First-principles data

r²SCAN+U+rVV10 run on Ni5(TeO3)4Br2 (C2/c) finished: maximum sphere-projected spin moment = 1.70 μ_B, ΔE (lowest non-altermagnetic order minus lowest altermagnetic order) = -3.1 meV per magnetic atom
r²SCAN+rVV10 run on non-crystalline (HfO2)0.936(Y2O3)0.064 (remark: a learned potential made the glass) finished: material density = 8.997 g/cm³, E-modulus = 146.780 GPa, average cation CN = 6.451, avg. bond length = 2.129 Å, formation energy E_f = -3.749 eV/atom
r2SCAN run on YSc2Mg9 (R-3m) finished: modulus of rigidity = 29.2 GPa, E-modulus = 72.0 GPa, Poisson coefficient = 0.23, D_calc = 2.28 g/cm³, hydrostatic bulk modulus = 44.7 GPa, universal elastic anisotropy index = 0.05
r2SCAN run on NbFe4B2 (Cmmm) finished: interband ε2 at 3 eV = 16, interband ε2 at 5 eV = 8.7
HSE06 run on Al2AsP (P-4m2), vacant Al site finished: transition level ε(2-/3-) measured from the VBM = 1.82 eV, transition level ε(2-/3-) measured down from the CBM = 0.10 eV
r2SCAN run on Pt4Au2Si7 (C2/m) finished: density of states at the Fermi level with spin-orbit coupling = 0.17 per eV per atom
r²SCAN+rVV10 run on non-crystalline Sb34Se66 (at.%) (remark: a learned potential made the glass) finished: material density = 5.155 g/cm³, formation energy E_f = -0.138 eV/atom
LDA run on Zn4TeSeCl4 (C2/m) finished: N(E) within ~0.4 eV of EF = 0.094 states/eV per atom